Simulation summary

[DFT-r2SCAN] SrAgAs (P63/mmc): molar heat capacity at constant volume at 50 K = 36.6 J/(mol K), molar heat capacity at constant volume at 100 K = 59.7 J/(mol K), molar heat capacity at constant volume at 200 K = 70.5 J/(mol K), molar heat capacity at constant volume at 298 K = 72.6 J/(mol K), molar heat capacity at constant volume at 600 K = 74.4 J/(mol K), molar heat capacity at constant volume at 1000 K = 74.7 J/(mol K)
[DFT-r2SCAN] Ni2MnGa (I4/mmm): molar heat capacity at constant volume at 50 K = 18.0 J/(mol K), molar heat capacity at constant volume at 100 K = 55.6 J/(mol K), molar heat capacity at constant volume at 200 K = 84.8 J/(mol K), molar heat capacity at constant volume at 298 K = 92.4 J/(mol K), molar heat capacity at constant volume at 600 K = 98.0 J/(mol K), molar heat capacity at constant volume at 1000 K = 99.2 J/(mol K)
[DFT-r2SCAN] Sr2Rh3Ge5 (Ibam): E_above_hull = 48 meV/atom, cohesive energy (E_coh) = 4.61 eV per atom, DOS at E_F = 0.43 per eV per atom, Sommerfeld constant without mass enhancement = 10.1 mJ/(mol K²), mass density = 7.44 g/cm^3
[DFT-r2SCAN] double perovskite Gd2ZnTiO6: 50 K vibrational entropy = 16 J/(mol K), 100 K vibrational entropy = 57 J/(mol K), 200 K vibrational entropy = 143 J/(mol K), 298 K vibrational entropy = 216 J/(mol K), 600 K vibrational entropy = 370 J/(mol K), 1000 K vibrational entropy = 492 J/(mol K)
[DFT-r2SCAN] Zr2GaC (P63/mmc): E_above_hull = 38 meV/atom, cohesive energy (E_coh) = 6.29 eV per atom, DOS at E_F = 0.30 per eV per atom, Sommerfeld constant without mass enhancement = 2.80 mJ/(mol K²), mass density = 6.45 g/cm^3
[DFT-r2SCAN] Ti4SnSiN2 (P-6m2): E_above_hull = 77 meV/atom, cohesive energy (E_coh) = 5.75 eV per atom, DOS at E_F = 0.52 per eV per atom, Sommerfeld constant without mass enhancement = 9.84 mJ/(mol K²), mass density = 5.73 g/cm^3, formation energy per atom including spin-orbit coupling = -1.219 eV per atom
[DFT-r2SCAN] CaRhPd2B (P4/mmm): E_above_hull = 78 meV/atom, cohesive energy (E_coh) = 5.00 eV per atom, DOS at E_F = 0.14 per eV per atom, Sommerfeld constant without mass enhancement = 1.60 mJ/(mol K²), mass density = 8.08 g/cm^3
[DFT-r2SCAN] CuSn in which Pt and Sb respectively replace 2 of 10 Cu and 2 of 10 Sn atoms: volume change relative to the constituent elements = -5.97 %, formation energy (E_form) = -0.177 eV/atom, signed distance to the convex hull of competing phases (negative if stable) = 0.012 eV/atom
[DFT-r2SCAN] Ca2Cu3Zn4Al (P-4m2): E_above_hull = 86 meV/atom, cohesive energy (E_coh) = 2.73 eV per atom, DOS at E_F = 0.46 per eV per atom, Sommerfeld constant without mass enhancement = 10.8 mJ/(mol K²), mass density = 5.25 g/cm^3
[DFT-r2SCAN] CuSi3P4 (Fmm2): E_above_hull = 73 meV/atom, cohesive energy (E_coh) = 4.11 eV per atom, DOS at E_F = 0.19 per eV per atom, Sommerfeld constant without mass enhancement = 3.52 mJ/(mol K²), mass density = 3.15 g/cm^3
[DFT-PBEsol] WB2 (tungsten diboride) (R-3m): standard entropy at 298.15 K = 41.52 J/(mol K)
[DFT-r2SCAN] Ti3Pt2Ga (P4/mmm): E_above_hull = 30 meV/atom, cohesive energy (E_coh) = 5.54 eV per atom, DOS at E_F = 0.55 per eV per atom, Sommerfeld constant without mass enhancement = 7.74 mJ/(mol K²), mass density = 10.77 g/cm^3, formation energy per atom including spin-orbit coupling = -0.826 eV per atom
[DFT-r2SCAN] La2NiPd4Sb3 (P-4m2): E_above_hull = 73 meV/atom, cohesive energy (E_coh) = 4.49 eV per atom, DOS at E_F = 0.57 per eV per atom, Sommerfeld constant without mass enhancement = 13.4 mJ/(mol K²), mass density = 8.67 g/cm^3, formation energy per atom including spin-orbit coupling = -0.833 eV per atom
[r2SCAN+rVV10, harmonic] MnTi2S6 (C2/m): ratio of upper to lower edge energy of the lowest-energy phonon gap with the r2SCAN meta-GGA (taken as 1 if gapless) = 1, zero-point energy (ZPE) calculated with r2SCAN = 43.7 meV/atom, r²SCAN-calculated S_vib at 298 K = 236.7 J/(mol K)
[r2SCAN+rVV10] NbBi (Pmma): E_above_hull = 90 meV/atom, cohesive energy (E_coh) = 4.63 eV per atom, DOS at E_F = 0.60 per eV per atom, Sommerfeld constant without mass enhancement = 2.82 mJ/(mol K²), mass density = 9.94 g/cm^3, formation energy per atom including spin-orbit coupling = 0.056 eV per atom
[r2SCAN+rVV10] Y5SiBi4 (I4/m): E_above_hull = 86 meV/atom, cohesive energy (E_coh) = 4.68 eV per atom, DOS at E_F = 0.26 per eV per atom, Sommerfeld constant without mass enhancement = 6.2 mJ/(mol K²), mass density = 7.28 g/cm^3, formation energy per atom including spin-orbit coupling = -1.013 eV per atom
[DFT-r2SCAN] NbRuB3 (Cmcm): E_above_hull = 0.0 meV/atom, cohesive energy (E_coh) = 6.86 eV per atom, DOS at E_F = 0.36 per eV per atom, Sommerfeld constant without mass enhancement = 4.25 mJ/(mol K²), mass density = 7.98 g/cm^3
[DFT-r2SCAN] ZrCrSi (Pnma): 50 K vibrational entropy = 3.6 J/(mol K), 100 K vibrational entropy = 18.9 J/(mol K), 200 K vibrational entropy = 51.9 J/(mol K), 298 K vibrational entropy = 77.1 J/(mol K), 600 K vibrational entropy = 126.3 J/(mol K), 1000 K vibrational entropy = 163.8 J/(mol K)
[DFT-r2SCAN] BaSrNbO4 (I4mm): E_above_hull = 56 meV/atom, cohesive energy (E_coh) = 6.11 eV per atom, DOS at E_F = 0.25 per eV per atom, Sommerfeld constant without mass enhancement = 4.06 mJ/(mol K²), mass density = 5.90 g/cm^3
[r2SCAN+rVV10] amorphous In2O3-SnO2-HfO2 (27.4 mol% SnO2 and 11.3 mol% HfO2, balance In2O3) (remark: a learned potential made the glass): vibrational entropy (300 K) = 2.66 k_B per atom, zero point energy E_ZP = 61.8 meV/atom
[DFT-r2SCAN] CrMnAs2 (P-3m1): E_above_hull = 8 meV/atom, cohesive energy (E_coh) = 3.54 eV per atom, DOS at E_F = 0.35 per eV per atom, Sommerfeld constant without mass enhancement = 3.32 mJ/(mol K²), mass density = 6.13 g/cm^3
[DFT-r2SCAN] Ta6W5Cr (Immm): E_above_hull = 31 meV/atom, cohesive energy (E_coh) = 7.65 eV per atom, DOS at E_F = 0.58 per eV per atom, Sommerfeld constant without mass enhancement = 16.3 mJ/(mol K²), mass density = 17.11 g/cm^3, formation energy per atom including spin-orbit coupling = -0.057 eV per atom
[DFT-r2SCAN] Sc3RhSi3 (Pnma): E_above_hull = 0.0 meV/atom, cohesive energy (E_coh) = 5.52 eV per atom, DOS at E_F = 0.44 per eV per atom, Sommerfeld constant without mass enhancement = 7.21 mJ/(mol K²), mass density = 4.47 g/cm^3
[DFT-r2SCAN] RbMgRu2O8 (P-3): E_above_hull = 75 meV/atom, cohesive energy (E_coh) = 4.51 eV per atom, DOS at E_F = 0.71 per eV per atom, Sommerfeld constant without mass enhancement = 20.2 mJ/(mol K²), mass density = 3.67 g/cm^3